Crystal	Space group	Functional	Result
CoPtSi<sub>2</sub>	Pmc2<sub>1</sub>	DFT (PBEsol)	unit cell volume (Z = 2) 105.1 Å³
Ru3As7P5	P1	SevenNet-l3i5 (machine-learned potential)	conventional cell volume (Z = 1) 267.3 Å³
WMo2CrC4	Cm	MACE-MPA-0 (machine-learned potential)	cell volume V 317.2 Å³; number of formula units Z 4
Ta<sub>3</sub>Si<sub>5</sub>C<sub>8</sub>	P3m1	MACE-MPA-0 (machine-learned potential)	cell volume V 192.2 Å³; number of formula units Z 1; volume per atom 12.01 Å³
Mo<sub>3</sub>Cr<sub>5</sub>	P4/mmm	DFT (r2SCAN)	unit-cell volume 104.0 Å³; number of atoms in the cell 8; volume per atom 13.00 Å³
SrClI	C2/m	rev-vdW-DF2	volume of the unit cell 432.8 Å³; number of formula units Z 4
In<sub>3</sub>Hg<sub>5</sub>O<sub>4</sub>	Cm	DFT (PBEsol)	cell volume V (24 atoms) 509.0 Å³; volume per atom 21.21 Å³
Zr<sub>2</sub>V<sub>2</sub>C<sub>3</sub>	Pm	DFT (r2SCAN)	unit cell volume (Z = 1) 86.10 Å³; volume per atom 12.30 Å³
SrMnCdP	P4/nmm	DFT (PBEsol)	unit cell volume (Z = 2) 170.5 Å³
Se<sub>2</sub>Cl	C2/m	SevenNet-l3i5+D3(BJ) (machine-learned potential)	unit-cell volume 282.3 Å³; number of atoms in the cell 12
ScCuHfSe<sub>4</sub>	Imma	DFT (PBEsol)	volume of the unit cell (28 atoms) 626.9 Å³; volume per atom 22.39 Å³
Zr<sub>4</sub>Ni<sub>4</sub>LiAg	P4/mnc	DFT (PBEsol)	conventional cell volume (Z = 2) 322.4 Å³; volume per atom 16.12 Å³
V<sub>2</sub>CoOs	P4/mmm	DFT (PBEsol)	volume of the conventional unit cell 50.55 Å³; number of atoms in the cell 4
Au<sub>5</sub>Ag	P-62m	DFT (r2SCAN)	unit cell volume 105.1 Å³; number of formula units Z 1; volume per atom 17.52 Å³
Co2WSi3	P-4m2	DFT (PBEsol)	volume of the unit cell 79.96 Å³; number of formula units Z 1
GeBr4	I-42m	PBEsol+D3	unit-cell volume 307.9 Å³; number of formula units Z 2; volume per atom 30.79 Å³